compound	functional	remark	result
R-3m RbLuSe2(10-11) on Pna21 MgSiN2(100)	r²SCAN+rVV10 with HSE06 band edges	-	valence offset (film less substrate) 1.15 eV; conduction offset (film less substrate) -1.79 eV
cubic TlBr(110) with a cubic SrTiO$_{3}$(110) overlayer	r²SCAN+rVV10 with HSE06 band edges	-	valence offset (film less substrate) -0.95 eV; conduction offset (film less substrate) 0.54 eV
hexagonal BN(0001) with a rhombohedral CrBr$_{3}$(0001) overlayer	r²SCAN+rVV10 with HSE06 band edges	-	valence offset (film less substrate) -0.79 eV; conduction offset (film less substrate) -3.30 eV
hexagonal NaO(10-10) with a cubic SiGe(110) overlayer	r²SCAN+rVV10 with HSE06 band edges	-	valence offset (film less substrate) 2.41 eV; conduction offset (film less substrate) -0.56 eV
Fd-3m Si(110) on P-4m2 AlGaAs2(112) [zincblende (110)], fit 3	r²SCAN+rVV10	not checked against measurements	valence offset (film less substrate) 0.04 eV; conduction offset (film less substrate) -0.59 eV
orthorhombic Ba$_{3}$P$_{4}$(010) with a cubic CsPbBr$_{3}$(100) overlayer	r²SCAN+rVV10 with HSE06 band edges	-	valence offset (film less substrate) -0.39 eV
I-42d ZnSnP2(101) on I-42d ZnGeAs2(101), fit 3	r²SCAN+rVV10 with dielectric-dependent hybrid r²SCAN band edges	not checked against measurements	valence offset (film less substrate) -0.43 eV; conduction offset (film less substrate) 0.37 eV
trirutile MgSb$_{2}$O$_{6}$(001) with a wurtz-stannite AgCd$_{2}$GaS$_{4}$(100) overlayer	r²SCAN+rVV10 with HSE06 band edges	-	valence offset (film less substrate) 1.09 eV; conduction offset (film less substrate) 0.0418 eV
tetragonal SrS$_{2}$(001) with a tetragonal BiOBr(001) overlayer	r²SCAN+rVV10 with HSE06 band edges	-	valence offset (film less substrate) -2.37 eV
F-43m GaP(110) on Pm-3m BaZrO3(100)	r²SCAN+rVV10 with HSE06 band edges	-	valence offset (film less substrate) 2.06 eV; conduction offset (film less substrate) -0.411 eV
I-42d AgInSe2(110) on F-43m CuI(110)	r²SCAN+rVV10 with HSE06 band edges	not checked against measurements	valence offset (film less substrate) -0.28 eV; conduction offset (film less substrate) -1.96 eV
P-4m2 AlGaAs2(100) [zincblende (110)] on P21/m In6S7(100)	r²SCAN+rVV10 with HSE06 band edges	-	valence offset (film less substrate) -0.61 eV; conduction offset (film less substrate) 0.44 eV
Pnma Na2S5(011) on P21/c Bi2O3(010)	r²SCAN+rVV10 with HSE06 band edges	-	valence offset (film less substrate) 0.54 eV
Fm-3m LiI(100) on P42/mnm GeO2(100)	r²SCAN+rVV10 with HSE06 band edges	-	valence offset (film less substrate) 2.60 eV; conduction offset (film less substrate) 3.82 eV
cubic Ge(100) with a tetragonal ZnGeAs$_{2}$(100) overlayer, fit 2	HSE	this method missed its lab check	valence offset (film less substrate) -0.18 eV; conduction offset (film less substrate) 0.15 eV
orthorhombic RuSb$_{2}$(010) with a trigonal ZrSe$_{2}$(0001) overlayer	r²SCAN+rVV10 with HSE06 band edges	-	valence offset (film less substrate) -0.0812 eV; conduction offset (film less substrate) 0.243 eV